First-principles data

compound; symmetry; system; method; remark; result; experiment
BaMg4Ga2Sn; No. 123; -; hybrid DFT (HSE06); -; calculated band gap 0.0 eV; -
Tl2CeF6; No. 71; -; DFT (r2SCAN); -; E(VB) − E(VB−1) 0.09 eV; -
TlSi24As8; P-3m1; -; DFT (r2SCAN); -; enthalpy of formation 0.0 eV/atom; -
Ca2Au6Si3; No. 189; -; DFT (r2SCAN); -; "hyperbolic spectral bandwidth Δ(ħω) 0.00 eV; average interband ε₂ between 800 and 2500 nm 35"; -
Y3PdCd3Ge2; P-62m; -; DFT (r2SCAN); -; "imaginary dielectric function ε_2 (interband only) at 3 eV 16; imaginary dielectric function ε_2 (interband only) at 5 eV 7.1"; -
Sr2NiTiO6; Fm-3m; -; r2SCAN+U; -; average electron effective mass 0.42 m₀; -
YMoB4; No. 55; -; hybrid DFT (HSE06); -; "calculated minimum direct energy gap 0.63 eV; bandgap calculated with spin–orbit coupling (SOC) 0.51 eV; density 6.04 g/cm^3; E_compound − E_competing phases -52 meV atom⁻¹"; band gap = 0.28 eV (resistivity vs temperature)
AgAuS; No. 11; free carriers (electrons); HSE06 + SOC; -; "peak τ-scaled power factor σS²/τ at 300 K 2.6 ×10¹⁰ W/(m K² s); peak τ-scaled power factor σS²/τ at 600 K 6.9 ×10¹⁰ W/(m K² s); peak τ-scaled power factor σS²/τ at 900 K 12 ×10¹⁰ W/(m K² s)"; -
Y8Bi3Te4Se; No. 166; -; r2SCAN+rVV10; -; "normalized first moment of the occupied Te 5s projected density of states about E_F -12.80 eV; occupation n_5p per Te atom 4.5; normalized first moment of the occupied Te 5p projected density of states about E_F -4.48 eV; occupation n_4p per Se atom 4.6; normalized first moment of the occupied Se 4p projected density of states about E_F -5.16 eV"; -
SrGeS2; Pmc21; -; DFT (r2SCAN); -; "vibrational Helmholtz free energy at 50 K 31 meV atom⁻¹; vibrational Helmholtz free energy at 100 K 27 meV atom⁻¹; vibrational Helmholtz free energy at 298 K -23 meV atom⁻¹; vibrational Helmholtz free energy at 600 K -158 meV atom⁻¹; vibrational Helmholtz free energy at 1000 K -397 meV atom⁻¹"; -
lutetium dodecaboride; No. 225; -; DFT (r2SCAN); metallic, and in good metals electrons carry most of the heat; "bulk modulus divided by modulus of rigidity 1.07; longitudinal speed of sound 10.1 km s⁻¹; transverse sound velocity 6.53 km s⁻¹; Debye-averaged speed of sound 7.17 km s⁻¹; Debye characteristic temperature 1071 K; κ_ph,min 3.2 W/mK"; Debye temperature = 1250 K
YNb2Ga4; No. 139; -; DFT (r2SCAN); -; atomic volume 18 Å³ per atom; -
BaSr2Pt7B2; No. 166; -; DFT (r2SCAN); -; B quadrupolar asymmetry parameter η_Q 0.00; -
La2Pd2Bi; P4/mbm; (110) surface, ending in half a plane of Bi over La; r2SCAN+rVV10; -; azimuthally averaged tensile surface stress 0.9 N/m; -
Sr2PbO4-type manganese(II) orthogermanate; -; (101) facet, O termination above O, from the bulk band edges; r2SCAN+U; -; surface electron affinity (EA) 3.2 eV; -
LaRh2Al9; No. 141; -; DFT (r2SCAN); -; "lightness in the CIE L*a*b* color space 81; a* 0.00; CIE 1976 b* coordinate -1; chroma C* 1"; -
Sm3Tl5; No. 63; -; DFT (r2SCAN); -; "unscreened free-electron (Drude) plasma energy 2.92 eV; smallest eigenvalue of the unscreened plasma frequency tensor 2.73 eV; lowest plasmon energy 11.17 eV; plasmonic FOM (−Re ε/Im ε) at 633 nm 0.13; solar absorptivity of the opaque material 40 %; daylight transmission at 10 nm thickness 22 %"; -
tungsten tetraboride; No. 194; -; DFT (r2SCAN); -; "plasma energy 3.33 eV; square root of the mean-square Fermi velocity 6.06 ×10⁵ m/s; ρλ 30.0 ×10⁻¹⁶ Ω m²; lowest free-carrier plasma energy 2.25 eV; maximum plasma energy ħω_p 4.81 eV; ρλ product along the best axis 14.6 ×10⁻¹⁶ Ω m²"; -
MnHfO3; R3c; -; r2SCAN+U; -; "density 7.76 g/cm^3; E_compound − E_competing phases 15 meV atom⁻¹"; -
BaSr5Te6; No. 12; (131) facet, BaSr5Te6 termination above BaSr5Te6; r2SCAN+rVV10; -; azimuthally averaged tensile surface stress 0.6 N/m; -
Ca5C4S; Cm; -; DFT (r2SCAN); -; "occupation n_2p per C atom 3.4; occupation n_3p per S atom 5.4; normalized first moment of the occupied S 3p projected density of states about E_F -3.97 eV"; -
Ag2Ga2Te3S; C2; -; DFT (r2SCAN); -; "density 5.68 g/cm^3; E_compound − E_competing phases 21 meV atom⁻¹; cohesive energy (E_coh) 3.03 eV/atom"; -
RbPaF6; No. 67; holes in the valence band; HSE06 + SOC; The holes are so heavy that they may hop rather than move in bands, which the calculation assumes; "S (900 K, doping 1e+18 cm⁻³) 849 μV/K; S (900 K, doping 1e+19 cm⁻³) 651 μV/K; S (900 K, doping 1e+20 cm⁻³) 452 μV/K; S (900 K, doping 1e+21 cm⁻³) 254 μV/K"; -
melilite-type dibarium magnesium disilicate; -; T/K = 600; DFT (r2SCAN); -; "frequency below which phonons contribute 50% of κ_L 47 1/cm; frequency below which phonons contribute 90% of κ_L 372 1/cm"; -
Rb2Pt2Cd; No. 166; -; r2SCAN+rVV10; -; "plasma energy 4.19 eV; square root of the mean-square Fermi velocity 7.49 ×10⁵ m/s; ρλ 21.5 ×10⁻¹⁶ Ω m²; lowest free-carrier plasma energy 2.28 eV; maximum plasma energy ħω_p 4.87 eV; ρλ product along the best axis 16.1 ×10⁻¹⁶ Ω m²"; -
Sc4PdIn12; Im-3m; -; DFT (r2SCAN); -; "imaginary dielectric function ε_2 (interband only) at 3 eV 17; imaginary dielectric function ε_2 (interband only) at 5 eV 6.0"; -
ZrPd3Au3; No. 176; -; DFT (r2SCAN); -; density of states at the Fermi level 0.39 per eV per atom; -
Ca2VN3; No. 15; (010) facet; RPBE; -; energy of nitrogen adsorption with the revised Perdew–Burke–Ernzerhof (RPBE) functional 1.21 eV; -
Sc3NbN4; No. 13; -; DFT (r2SCAN); -; enthalpy of formation -2.0 eV/atom; -
Zr2AgZn2; No. 127; -; DFT (r2SCAN); -; "reflectance at a wavelength of 450 nm 50 %; reflectance at a wavelength of 550 nm 54 %; reflectance at a wavelength of 633 nm 57 %; reflectance at a wavelength of 650 nm 57 %"; -
BaSrPb; Pnma; -; DFT (r2SCAN); -; "occupation n_5p per Ba atom 6.0; VBM-referenced center of mass of the occupied Ba 5p partial DOS -14.29 eV; occupation n_6s per Pb atom 1.8; VBM-referenced center of mass of the occupied Pb 6s partial DOS -7.79 eV; occupation n_6p per Pb atom 4.4; VBM-referenced center of mass of the occupied Pb 6p partial DOS -0.91 eV"; -
Sc3Mg2Zr; P4/mmm; -; DFT (r2SCAN); -; ρλ figure of merit along the worst transport axis 38.6 ×10⁻¹⁶ Ω m²; -